DFT results

With r2SCAN+rVV10, we obtain for Cs3Gd2Cl9 (space group P-3m1, No. 164) an ab-plane hole mass of 2.2 m_0 and a c-axis hole effective mass of 5.3 m_0.
With r2SCAN, we obtain for Ni7Ir (space group Fm-3m, No. 225) a d ln μ/d ln V of the magnetic moment μ of 1.00 and a bulk modulus B of 230 GPa.
Calculations on Na3LiCuTeO6 (space group C2, No. 5) with r2SCAN+U yield an E above hull of 10 meV atom⁻¹, a theoretical density of 4.61 g/cc and a formation energy with SOC of -1.658 eV/atom.
With r2SCAN, we obtain for Ti10GaSb6 (space group P-31m) a colour parameter L* of 75, an a* of 0.00, a CIE 1976 b* coordinate of 9 and a C* of 9.
With optB88-vdW, we obtain for Ba2GaSn6(110) surface (space group Fm-3m, No. 225) (7.2 Å film) (remark: doubtful: it includes the strain energy of another functional's geometry) a γ_surf of 0.47 J/m^2.
With r2SCAN, we obtain for Pr3Rh4Sn13-type Yb3Co4Ge13 a theoretical density of 8.57 g/cc.
Calculations on Ba5Se4Te (space group I4/m) (on the lattice of Sr5Se4Te) with PBEsol yield a lowest optical-branch frequency at the BZ center (negative for an imaginary mode) of 42.96 cm-1.
With r2SCAN, we obtain for a substitutionally disordered alloy of (LaxGd1−x)2O3 (x = 0.375) (space group Ia-3, No. 206) a mixing enthalpy ΔH_mix of 12.9 meV atom⁻¹, a regular-solution interaction parameter of 0.138 eV per shared site, a theoretical density of 6.93 g/cc and a V/V_Vegard − 1 of 0.0 %.
With HSE06, we obtain for HgGa4As4Se (space group R3m, No. 160) a calculated minimum direct energy gap of 0.90 eV.
Calculations on monoclinic Ba2BiTaO6 with r2SCAN yield a lowest optical-branch frequency at the BZ center (negative for an imaginary mode) of 57.13 cm-1, a mean high-frequency relative permittivity of 5.138 and a direction-averaged n(0) of 2.267.
With r2SCAN+rVV10 shifted to the HSE06 gap, we obtain for LiNpCl5 (space group C2/c, No. 15) a lowest photon energy with direct absorption coefficient α_dir ≥ 1 μm⁻¹ of 3.51 eV, a calculated absorption onset relative to the band gap of 0.33 eV, a lowest photon energy with direct absorption coefficient α_dir ≥ 10 μm⁻¹ of 4.67 eV, a direct optical absorption coefficient α at λ = 589 nm of 0.00 per μm and a photovoltaic efficiency limit of a 0.5 μm film from direct optical transitions of 1.3 %.
With r2SCAN, we obtain for Sr2MgO2(SO4) (space group Pmma) a formation energy from the elements of -2.57 eV/atom.
Calculations on Cc Cu2SiS3(010) on Pm-3m SrZrO3(110) with r2SCAN+rVV10 with HSE06 band edges yield a valence band offset ΔEv (positive if lower in the substrate) of 2.52 eV and a conduction band offset ΔEc (positive if lower in the substrate) of 0.180 eV.
With r2SCAN, we obtain for RbAmO2 (space group R-3m, No. 166) an E_VBM − E_VBM(opposite spin) of 3.18 eV and a CBM offset between the two spin channels of 1.15 eV.
With r2SCAN, we obtain for TiCu5Ga2 (space group P4/mmm) (remark: metallic, and in good metals electrons carry most of the heat) a K/G of 3.61, a P-wave velocity VP of 4.95 km s⁻¹, a speed of sound (transverse waves) of 2.23 km s⁻¹, a vm of 2.51 km s⁻¹, a Debye temp. of 320 K and a lower limit of lattice thermal conductivity of 0.96 W m-1 K-1.
With HSE06, we obtain for Te vacancy in Te2SO7 (space group Pmn21) (remark: further charges may be stable; The perfect crystal gains by a distortion that a defect or a carrier set off in another calculation, so it is probably unstable at 0 K, and these numbers are for the undistorted form) a (0/4−) charge transition level above the VBM of 1.55 eV and a (0/4−) charge transition level below the CBM of 2.90 eV.